| compound | symmetry | functional | result |
|---|---|---|---|
| ZnMnP2O7 | P21/c, No. 14 | r²SCAN+U | average QTAIM atomic volume of Zn 10.0 Å3; average QTAIM atomic volume of Mn 10.4 Å3; average QTAIM atomic volume of P 2.7 Å3; average QTAIM atomic volume of O 14.2 Å3 |
| CaMgCu2Si2 | P-3m1, No. 164 | DFT-r2SCAN | average QTAIM atomic volume of Ca 13.9 Å3; average QTAIM atomic volume of Mg 5.3 Å3; average QTAIM atomic volume of Cu 17.8 Å3; average QTAIM atomic volume of Si 23.6 Å3 |
| NaUCl6 | C2/m, No. 12 | r²SCAN+rVV10 | average QTAIM atomic volume of Na 9.3 Å3; average QTAIM atomic volume of U 17.2 Å3; average QTAIM atomic volume of Cl 33.1 Å3 |
| MnCoPdGa | F-43m, No. 216 | DFT-r2SCAN | average QTAIM atomic volume of Mn 10.7 Å3; average QTAIM atomic volume of Co 12.7 Å3; average QTAIM atomic volume of Pd 17.2 Å3; average QTAIM atomic volume of Ga 12.4 Å3 |
| Sr4Sb2O | P21/m, No. 11 | r²SCAN+rVV10 | average QTAIM atomic volume of Sr 22.4 Å3; average QTAIM atomic volume of Sb 61.0 Å3; average QTAIM atomic volume of O 17.5 Å3 |
| CoRh2Al4 | P4/mmm | DFT-r2SCAN | average QTAIM atomic volume of Co 15.3 Å3; average QTAIM atomic volume of Rh 29.0 Å3; average QTAIM atomic volume of Al 6.5 Å3 |
| Cu2PdTe6 | P-31m, No. 162 | r²SCAN+rVV10 | average QTAIM atomic volume of Cu 13.6 Å3; average QTAIM atomic volume of Pd 18.0 Å3; average QTAIM atomic volume of Te 28.0 Å3 |
| ScZrB24 | R-3m, No. 166 | DFT-r2SCAN | average QTAIM atomic volume of Sc 9.7 Å3; average QTAIM atomic volume of Zr 11.9 Å3; average QTAIM atomic volume of B 7.5 Å3 |
| Ca2PbZrO6 | R3, No. 146 | DFT-r2SCAN | average QTAIM atomic volume of Ca 12.1 Å3; average QTAIM atomic volume of Pb 14.0 Å3; average QTAIM atomic volume of Zr 10.2 Å3; average QTAIM atomic volume of O 14.7 Å3 |
| Ca3SiN3H | C2/c, No. 15 | DFT-r2SCAN | average QTAIM atomic volume of Ca 13.1 Å3; average QTAIM atomic volume of Si 3.3 Å3; average QTAIM atomic volume of N 17.9 Å3; average QTAIM atomic volume of H 14.8 Å3 |
| Sr2NdTaO6 | P21/c, No. 14 | DFT-r2SCAN | average QTAIM atomic volume of Sr 16.8 Å3; average QTAIM atomic volume of Nd 16.3 Å3; average QTAIM atomic volume of Ta 9.0 Å3; average QTAIM atomic volume of O 14.8 Å3 |
| Ba2C2At | C2/c, No. 15 | r²SCAN+rVV10 | average QTAIM atomic volume of Ba 29.5 Å3; average QTAIM atomic volume of C 19.9 Å3; average QTAIM atomic volume of At 55.3 Å3 |
| Si64Se | P-43m, No. 215 | DFT-r2SCAN | average QTAIM atomic volume of Si 20.2 Å3; average QTAIM atomic volume of Se 19.8 Å3 |
| Ce2RhIr | P21/m, No. 11 | DFT-r2SCAN | average QTAIM atomic volume of Ce 19.5 Å3; average QTAIM atomic volume of Rh 22.6 Å3; average QTAIM atomic volume of Ir 25.2 Å3 |
| C7H8KNO3 | P21/c | r²SCAN+rVV10 | average QTAIM atomic volume of K 19.0 Å3; average QTAIM atomic volume of C 10.0 Å3; average QTAIM atomic volume of O 17.1 Å3; average QTAIM atomic volume of N 15.7 Å3; average QTAIM atomic volume of H 4.7 Å3 |
| Sr2Fe(CN)2 | Ibam, No. 72 | DFT-r2SCAN | average QTAIM atomic volume of Sr 17.2 Å3; average QTAIM atomic volume of Fe 12.8 Å3; average QTAIM atomic volume of C 10.6 Å3; average QTAIM atomic volume of N 15.7 Å3 |
| K2SrCeF8 | I-4m2, No. 119 | DFT-r2SCAN | average QTAIM atomic volume of K 18.0 Å3; average QTAIM atomic volume of Sr 16.9 Å3; average QTAIM atomic volume of Ce 15.1 Å3; average QTAIM atomic volume of F 15.4 Å3 |
| Ho2Au5F21 | P-1 | DFT-r2SCAN | average QTAIM atomic volume of Ho 12.0 Å3; average QTAIM atomic volume of Au 18.4 Å3; average QTAIM atomic volume of F 13.7 Å3 |
| Li4Ag4Al | I4/mmm, No. 139 | DFT-r2SCAN | average QTAIM atomic volume of Li 3.6 Å3; average QTAIM atomic volume of Ag 26.5 Å3; average QTAIM atomic volume of Al 22.5 Å3 |
| MnPd12Sn3 | P4/mmm | DFT-r2SCAN | average QTAIM atomic volume of Mn 11.1 Å3; average QTAIM atomic volume of Pd 16.2 Å3; average QTAIM atomic volume of Sn 15.4 Å3 |
| NaSi3As3 | Pbam, No. 55 | DFT-r2SCAN | average QTAIM atomic volume of Na 11.3 Å3; average QTAIM atomic volume of Si 15.6 Å3; average QTAIM atomic volume of As 35.7 Å3 |
| La2MgRh3Ga4 | P-4m2 | DFT-r2SCAN | average QTAIM atomic volume of La 21.9 Å3; average QTAIM atomic volume of Mg 6.5 Å3; average QTAIM atomic volume of Rh 23.7 Å3; average QTAIM atomic volume of Ga 18.6 Å3 |
| C11H10N2 | P-1, No. 2 | r²SCAN+rVV10 | average QTAIM atomic volume of C 10.7 Å3; average QTAIM atomic volume of H 6.7 Å3; average QTAIM atomic volume of N 13.7 Å3 |
| SrLa2Te3 | Immm, No. 71 | r²SCAN+rVV10 | average QTAIM atomic volume of Sr 19.9 Å3; average QTAIM atomic volume of La 25.2 Å3; average QTAIM atomic volume of Te 45.6 Å3 |
| CsCN3O6 | P21/c | DFT-r2SCAN | average QTAIM atomic volume of Cs 35.6 Å3; average QTAIM atomic volume of C 7.0 Å3; average QTAIM atomic volume of N 7.0 Å3; average QTAIM atomic volume of O 16.0 Å3 |
| K4La3ScTe8 | R-3m, No. 166 | r²SCAN+rVV10 | average QTAIM atomic volume of K 22.6 Å3; average QTAIM atomic volume of La 23.6 Å3; average QTAIM atomic volume of Sc 12.7 Å3; average QTAIM atomic volume of Te 52.0 Å3 |
| Sc3Pd | Cmcm, No. 63 | DFT-r2SCAN | average QTAIM atomic volume of Sc 17.7 Å3; average QTAIM atomic volume of Pd 34.6 Å3 |
| Ti2Fe3Sn2 | R3m, No. 160 | DFT-r2SCAN | average QTAIM atomic volume of Ti 11.5 Å3; average QTAIM atomic volume of Fe 15.2 Å3; average QTAIM atomic volume of Sn 23.0 Å3 |
| TlSe-type In0.5Ga0.5Te | - | r²SCAN+rVV10 | average QTAIM atomic volume of In 26.9 Å3; average QTAIM atomic volume of Ga 16.9 Å3; average QTAIM atomic volume of Te 37.7 Å3 |
| C8H14F3PS | P-1, No. 2 | r²SCAN+rVV10 | average QTAIM atomic volume of C 9.3 Å3; average QTAIM atomic volume of H 6.7 Å3; average QTAIM atomic volume of P 7.0 Å3; average QTAIM atomic volume of S 35.5 Å3; average QTAIM atomic volume of F 15.5 Å3 |
| Sc4AsTe3 | I4/mmm, No. 139 | DFT-r2SCAN | average QTAIM atomic volume of Sc 12.3 Å3; average QTAIM atomic volume of As 33.2 Å3; average QTAIM atomic volume of Te 37.6 Å3 |
| Eu3P3N7 | P2/c, No. 13 | DFT-r2SCAN | average QTAIM atomic volume of Eu 18.7 Å3; average QTAIM atomic volume of P 3.4 Å3; average QTAIM atomic volume of N 15.1 Å3 |